Computed values

| crystal | symmetry | theory | result |
|---|---|---|---|
| Zr2TiC3 | P-3m1 | r2SCAN | plasma frequency 3.41 eV; rms Fermi velocity 6.30 ×10⁵ m/s; resistivity times mean free path 28.5 ×10⁻¹⁶ Ω m²; lowest plasma frequency 3.37 eV; highest plasma frequency 3.47 eV; resistivity times mean free path along best axis 26.7 ×10⁻¹⁶ Ω m² |
| NdRh3C | Pm-3m, no. 221 | r2SCAN | plasma frequency 2.64 eV; rms Fermi velocity 5.47 ×10⁵ m/s; resistivity times mean free path 45.0 ×10⁻¹⁶ Ω m² |